Compound, Symmetry, Method, Remark, Result
Cu3Au3Nb2Se8, R3m, r2SCANh, -, volume of the conventional unit cell (hexagonal axes) 1214 Å³; number of atoms in the cell 48
TiNb2O5, P63/mmc, r2SCAN+U, -, cell volume (16 atoms) 190.2 Å³
MgHgSi2P4, I-4, DFT (r2SCAN), -, unit cell volume (16 atoms) 334.9 Å³
double perovskite LiLa2NbO6, -, PET-MAD-S 1.6+D3(BJ) (machine-learned potential), -, conventional cell volume (20 atoms) 251.4 Å³
Ba3Ag4Al7, C2/m, DFT (r2SCAN), -, conventional cell volume 691.0 Å³; number of formula units Z 2
Pb5Ge3O11, P3, B3LYP, -, volume of the conventional unit cell 1057 Å³; number of atoms in the cell 57
SnZnGe2N4, Cm, MACE-MPA-0+D3(BJ) (machine-learned potential), -, unit cell volume 213.8 Å³; number of atoms in the cell 16
HfNbLiCuSn4, Pmm2, DFT (r2SCAN), -, unit-cell volume (Z = 1) 155.3 Å³
Ni3Zn3Ge, R-3m, PET-OMat-S (machine-learned potential), -, "conventional cell volume (hexagonal axes, 21 atoms) 282.6 Å³"
NaAsS2, P21/c, SCAN, -, unit cell volume (Z = 4) 371.5 Å³
InGaP2, P-4m2, SevenNet-l3i5 (machine-learned potential), -, volume of the conventional unit cell 188.9 Å³; number of formula units Z 2
TiHgSe2, R3m, DFT (PBEsol), -, cell volume (hexagonal axes) 272.8 Å³; number of atoms in the cell 12
Ac2GeO5, Pnma, DFT (r2SCAN), -, cell volume V (32 atoms) 436.8 Å³; volume per atom 13.65 Å³
RuMo4, I4/mmm, SevenNet-0 (machine-learned potential), doubtful: it relaxed to a cell whose proportions differ from the given one's by over 8%, volume of the conventional unit cell 157.1 Å³; number of atoms in the cell 10
Pb4Hf2ZrSnO12, Amm2, DFT (PBEsol), -, unit-cell volume (Z = 2) 563.6 Å³
BaSiF6, R-3m, hybrid DFT (HSE06), -, unit cell volume (hexagonal axes) 319.8 Å³; number of atoms in the cell 24
Cu2BeGeTe4, I-42m, DFT (r2SCAN), -, unit cell volume 410.9 Å³; number of atoms in the cell 16
Cs2SrV4O12, P4/mmm, PBE+U, -, volume of the conventional unit cell 365.8 Å³; number of atoms in the cell 19; volume per atom 19.25 Å³
Ga2GeTe4, C2/m, MACE-MPA-0 (machine-learned potential), -, unit cell volume 424.8 Å³; number of atoms in the cell 14
Nb2CIn MAX phase, -, DFT (PBEsol), -, unit-cell volume 123.9 Å³; number of formula units Z 2; volume per atom 15.49 Å³
Mg3N2, P63/mmc, optB88-vdW, -, volume of the unit cell 130.1 Å³; number of formula units Z 2
HgZnSSe, P3m1, optPBE-vdW, -, unit-cell volume 102.0 Å³; number of formula units Z 1
Sn2Si4C5Ge, Cm, DFT (PBEsol), -, unit cell volume (Z = 2) 323.7 Å³
tetragonal β-Bi2O3, -, DFT (r2SCAN), -, volume of the unit cell 348.6 Å³; number of atoms in the cell 20